Simulation summary

| crystal | space group | method | result |
|---|---|---|---|
| Ge2Si | #44 | PBE | unit cell volume (12 atoms) 273.0 Å³ |
| Ca3Cr2Si3O12 garnet | - | RPBE | unit cell volume (160 atoms) 1834 Å³; volume per atom 11.46 Å³ |
| B-type scandium sesquioxide | #12 | PBE | unit cell volume 338.7 Å³; number of atoms in the cell 30 |
| rutile titanium(IV) oxide | - | r2SCAN+rVV10 | unit cell volume 62.32 Å³; number of atoms in the cell 6; volume per atom 10.39 Å³ |
| Cs3TlGa2O6 | C2/m | SevenNet-0 (machine-learned potential) | unit cell volume 395.3 Å³; number of formula units Z 2 |
| Mg3Zn2O5 | I4/mmm | PBE | unit cell volume 197.0 Å³; number of formula units Z 2; volume per atom 9.849 Å³ |
| Ag9AlS6 | P1 | r2SCAN | unit cell volume 314.4 Å³; number of atoms in the cell 16; volume per atom 19.65 Å³ |
| RuIn3 | P42/mnm | PBEsol | unit cell volume 352.8 Å³; number of formula units Z 4 |
| CsLiWO4 (lithium cesium tungstate) | #8 | r2SCAN | unit cell volume 287.8 Å³; number of atoms in the cell 14 |
| Sr5Si3F | #140 | r2SCAN | unit cell volume 1025 Å³; number of formula units Z 4 |
| RbCoAsCl6 | #5 | r2SCAN+U+rVV10 | unit cell volume 513.7 Å³; number of formula units Z 2; volume per atom 28.54 Å³ |
| AlBNP | P3m1 | PBEsol | unit cell volume (4 atoms) 45.73 Å³ |